Computed values

compound & space group & theory & result \\
\hline
BeGeAs$_{2}$ & Pna2$_{1}$ & r2SCAN+rVV10 & unit cell volume 313.3 Å³; number of atoms in the cell 16 \\
Sn$_{3}$Ge$_{2}$Si & Imm2 & GFN1-xTB (tight binding) & volume of the conventional unit cell 333.3 Å³; number of formula units Z 2; volume per atom 27.77 Å³ \\